compound, symmetry, system, method, calculated band gap E_g [eV], experiment
CuOSeY (100), "P4/nmm, No. 129", 9.6 Å thick, HSE06, 1.7, "bulk CuOSeY (tetragonal, P4/nmm): optical gap 2.58 eV (powder, direct, diffuse reflection)"